First-principles data

Within r2SCAN+rVV10, amorphous SbTe4 (remark: a learned potential made the glass) is found to have a vibrational entropy (300 K) of 6.21 k_B per atom and a zero-point vibrational energy of 16.0 meV per atom.

NdRhIn2 (Cmcm) was studied in r2SCAN, quasi-harmonic to first order, at constant pressure, with the electrons' part, if any, where its r2SCAN-calculated heat capacity Cp at 300 K equals 101.2 J/(mol K).

Ba5CaMg4 (P4/mmm) was studied in r2SCAN, where its E_above_hull equals 31 meV per atom, its cohesive energy (E_coh) equals 1.95 eV atom⁻¹, its total density of states (TDOS) at E_F equals 0.85 per eV per atom, its Sommerfeld parameter γ from the bare DOS at E_F equals 20.0 mJ/(mol K²) and its crystallographic density D_x equals 3.07 g/cm3.

ZrTi2Mn3 (R3m) (double counting: fixed, bands: pbesol, kelvin: 600) was studied in PBEsol+DMFT at 600 K with a fixed double counting, where its magnetic-ion PDOS normalized to the total DOS at the poorer DMFT gap edge (0 when the gap is absent or determined by a wide band) equals 0.00 % and its electronic heat capacity coefficient by DMFT equals 43.8 mJ/(mol K²).

Ag6ReCl12 (R-3) was studied in r2SCAN+rVV10, where its E_above_hull equals 11 meV per atom, its cohesive energy (E_coh) equals 2.97 eV atom⁻¹, its total density of states (TDOS) at E_F equals 0.42 per eV per atom, its Sommerfeld parameter γ from the bare DOS at E_F equals 18.6 mJ/(mol K²), its crystallographic density D_x equals 4.80 g/cm3 and its formation enthalpy with spin-orbit coupling equals -0.718 eV atom⁻¹.

ScTiFeCo (F-43m) was studied in r2SCAN, where its E_above_hull equals 115 meV per atom, its cohesive energy (E_coh) equals 4.69 eV atom⁻¹, its total density of states (TDOS) at E_F equals 0.27 per eV per atom, its Sommerfeld parameter γ from the bare DOS at E_F equals 2.60 mJ/(mol K²) and its crystallographic density D_x equals 6.14 g/cm3.

Within r2SCAN+rVV10, CsPuVS4 (P21/m) is found to have an E_above_hull of 57 meV per atom, a cohesive energy (E_coh) of 4.68 eV atom⁻¹, a total density of states (TDOS) at E_F of 0.32 per eV per atom, a Sommerfeld parameter γ from the bare DOS at E_F of 5.25 mJ/(mol K²), a crystallographic density D_x of 4.88 g/cm3 and a formation enthalpy with spin-orbit coupling of -1.565 eV atom⁻¹.

Within PBEsol+DMFT, CoTeI (Pmmn) (+1.6% uniaxial strain along [100]) is found to have an electronic heat capacity coefficient of 3.783 mJ/(mol K²).

CaLa (Pmmn) was studied in r2SCAN, where its E_above_hull equals 28 meV per atom, its cohesive energy (E_coh) equals 2.98 eV atom⁻¹, its total density of states (TDOS) at E_F equals 0.84 per eV per atom, its Sommerfeld parameter γ from the bare DOS at E_F equals 3.94 mJ/(mol K²) and its crystallographic density D_x equals 3.70 g/cm3.

Within r2SCAN, KNO2 (P21/c) is found to have a molar heat capacity at constant volume at 50 K of 32.8 J/(mol K), a molar heat capacity at constant volume at 100 K of 57.6 J/(mol K), a molar heat capacity at constant volume at 200 K of 70.8 J/(mol K), a molar heat capacity at constant volume at 298 K of 76.0 J/(mol K), a molar heat capacity at constant volume at 600 K of 88.0 J/(mol K) and a molar heat capacity at constant volume at 1000 K of 94.4 J/(mol K). When KNO2 (phase not stated) is measured, the heat capacity is 107 J/(mol K) (298 K).

Ca3Pd9B2Bi (P-3m1) was studied in r2SCAN, where its E_above_hull equals 78 meV per atom, its cohesive energy (E_coh) equals 4.43 eV atom⁻¹, its total density of states (TDOS) at E_F equals 0.16 per eV per atom, its Sommerfeld parameter γ from the bare DOS at E_F equals 5.5 mJ/(mol K²), its crystallographic density D_x equals 7.94 g/cm3 and its formation enthalpy with spin-orbit coupling equals -0.562 eV atom⁻¹.

1T-ZrSe2 (P-3m1) was studied in r2SCAN+rVV10, where its density at 300 K equals 5.31 g/cm3, its static-lattice bulk modulus equals 29 GPa, its bulk modulus at 0 K equals 28 GPa, its bulk modulus at 300 K equals 25 GPa, its heat capacity C_p at 300 K equals 72.0 J/(mol K) and its specific heat c at T = 300 K equals 0.289 J g⁻¹ K⁻¹. When it is measured, the density is 5.47 g/cm³.

LaIrAl11 (C2/m) was studied in r2SCAN, where its E_above_hull equals 42 meV per atom, its cohesive energy (E_coh) equals 4.23 eV atom⁻¹, its total density of states (TDOS) at E_F equals 0.37 per eV per atom, its Sommerfeld parameter γ from the bare DOS at E_F equals 11.3 mJ/(mol K²), its crystallographic density D_x equals 4.68 g/cm3 and its formation enthalpy with spin-orbit coupling equals -0.339 eV atom⁻¹.

Within r2SCAN, CaTa6Sn6 (P6/mmm) is found to have an E_above_hull of 21 meV per atom, a cohesive energy (E_coh) of 5.49 eV atom⁻¹, a total density of states (TDOS) at E_F of 0.38 per eV per atom, a Sommerfeld parameter γ from the bare DOS at E_F of 11.8 mJ/(mol K²), a crystallographic density D_x of 10.98 g/cm3 and a formation enthalpy with spin-orbit coupling of -0.164 eV atom⁻¹.

half-Heusler GdNiBi was studied in r2SCAN, where its molar heat capacity at constant volume at 50 K equals 32.7 J/(mol K), its molar heat capacity at constant volume at 100 K equals 58.8 J/(mol K), its molar heat capacity at constant volume at 200 K equals 70.2 J/(mol K), its molar heat capacity at constant volume at 298 K equals 72.6 J/(mol K), its molar heat capacity at constant volume at 600 K equals 74.4 J/(mol K) and its molar heat capacity at constant volume at 1000 K equals 74.7 J/(mol K).

La2Mg4RuPt (Amm2) was studied in r2SCAN, where its E_above_hull equals 18 meV per atom, its cohesive energy (E_coh) equals 3.80 eV atom⁻¹, its total density of states (TDOS) at E_F equals 0.64 per eV per atom, its Sommerfeld parameter γ from the bare DOS at E_F equals 12.00 mJ/(mol K²), its crystallographic density D_x equals 5.95 g/cm3 and its formation enthalpy with spin-orbit coupling equals -0.456 eV atom⁻¹.

Within PBEsol+DMFT, the (001) surface of Ta2NbO6 (P42/mnm) (13.0 Å thick film) is found to have an electronic heat capacity coefficient of 14.481 mJ/(mol K²).

Within r2SCAN, Al8C3N4 (R-3m) is found to have a specific heat c at T = 300 K of 0.796 J g⁻¹ K⁻¹ and a C_el of 2 J/(mol K).

A thin (0001)-oriented layer of Cr2Mn (≈12-Å-thick layer, film plane {111} in the underlying cubic frame, outermost Cr exchanged for W) was studied in PBEsol+DMFT, where its electronic heat capacity coefficient equals 17.841 mJ/(mol K²).

BaZnIn2Al (I-4m2) was studied in r2SCAN, where its E_above_hull equals 44 meV per atom, its cohesive energy (E_coh) equals 2.76 eV atom⁻¹, its total density of states (TDOS) at E_F equals 0.36 per eV per atom, its Sommerfeld parameter γ from the bare DOS at E_F equals 4.25 mJ/(mol K²) and its crystallographic density D_x equals 5.82 g/cm3.

La2RhTl8 (P4/mmm) was studied in r2SCAN, where its E_above_hull equals 0.0 meV per atom, its cohesive energy (E_coh) equals 3.07 eV atom⁻¹, its total density of states (TDOS) at E_F equals 0.44 per eV per atom, its Sommerfeld parameter γ from the bare DOS at E_F equals 11.3 mJ/(mol K²), its crystallographic density D_x equals 11.28 g/cm3 and its formation enthalpy with spin-orbit coupling equals -0.382 eV atom⁻¹.

Within r2SCAN, NbMoPd6 (Pmm2) is found to have an E_above_hull of 45 meV per atom, a cohesive energy (E_coh) of 4.83 eV atom⁻¹, a total density of states (TDOS) at E_F of 0.62 per eV per atom, a Sommerfeld parameter γ from the bare DOS at E_F of 11.76 mJ/(mol K²) and a crystallographic density D_x of 11.41 g/cm3.

amorphous Zn38.3In6.3Mg3.9O51.6 was studied in r2SCAN+rVV10 (remark: a learned potential made the glass), where its vibrational entropy (300 K) equals 2.75 k_B per atom and its zero-point vibrational energy equals 58.6 meV per atom.

TaMnRh2 (I4/mmm) was studied in r2SCAN, where its E_above_hull equals 0.0 meV per atom, its cohesive energy (E_coh) equals 6.08 eV atom⁻¹, its total density of states (TDOS) at E_F equals 0.21 per eV per atom, its Sommerfeld parameter γ from the bare DOS at E_F equals 2.00 mJ/(mol K²), its crystallographic density D_x equals 12.32 g/cm3 and its formation enthalpy with spin-orbit coupling equals -0.564 eV atom⁻¹.